Computed values

I-42d ZnSnAs2(100) on F-43m InP(100), fit 2 / r2SCAN+rVV10 / ideal work of separation: 1.98 J/m2 / closest atomic contact across the interface: 2.36 angstrom / dipole-induced energy shift at the interface: -0.20 eV
Ho (10-10)/BeTe (110) interface / r2SCAN+rVV10 (remark: this method failed a lab check: work of separation) / work of separation W_sep: 1.41 J/m2
Ta (110)/4H SiC (10-10) interface / r2SCAN+rVV10 (remark: this method failed a lab check: work of separation) / work of separation W_sep: 3.98 J/m2
Ag (110)/InPO₄ (112) interface, lattice match 2 / r2SCAN+rVV10 (remark: this method failed a lab check: work of separation) / work of separation W_sep: 0.917 J/m2